Task: estimate the r2SCAN+rVV10 with HSE06 band edges result for Pm-3m MgAu(110) on P63mc AlN(10-10) (remark: this method failed a lab check: a barrier's change between two metals on one substrate).
Answer: E_c − E_F at the interface 3.05 eV and E_F − E_v at the interface 2.59 eV

Q: What does r2SCAN+rVV10 with HSE06 band edges give for single-layer SnS on a Td-WTe2 electrode (remark: this method failed a lab check: a barrier's change between two contacts, against spectra)?
A: The E_c − E_F at the interface is 1.499 eV and the E_F − E_v at the interface is 0.639 eV.

Task: estimate the r2SCAN+rVV10 with HSE06 band edges result for Ru2Si(010) deposited on InAs(110) (remark: this method failed a lab check: a barrier's change between two metals on one substrate).
Answer: E_c − E_F at the interface -0.673 eV and E_F − E_v at the interface 0.963 eV

Task: estimate the r2SCAN+rVV10 with HSE06 band edges result for TaB(001) deposited on cubic C(111) (remark: this method failed a lab check: a barrier's change between two metals on one substrate).
Answer: E_c − E_F at the interface 4.08 eV and E_F − E_v at the interface 1.22 eV

Task: estimate the r2SCAN+rVV10 with HSE06 band edges result for I4/mmm NbGa3(112) on Fm-3m SrO(100) (remark: this method failed a lab check: a barrier's change between two metals on one substrate).
Answer: E_c − E_F at the interface 0.954 eV and E_F − E_v at the interface 3.82 eV

Q: What does r2SCAN with HSE06 band edges give for the N-terminated diamond(111)/Ni3Sb interface (remark: this method failed its lab check)?
A: The E_c − E_F at the interface is 1.43 eV and the E_F − E_v at the interface is 3.86 eV.

Q: What does r2SCAN with HSE06 band edges give for the β-Ga2O3(001)/Ni2Si interface (remark: this method failed its lab check)?
A: The E_c − E_F at the interface is 0.28 eV and the E_F − E_v at the interface is 3.91 eV.

Q: What does r2SCAN with HSE06 band edges give for Pd3Sn on 6H-SiC(000-1) (remark: this method failed its lab check)?
A: The E_c − E_F at the interface is 0.90 eV and the E_F − E_v at the interface is 2.01 eV.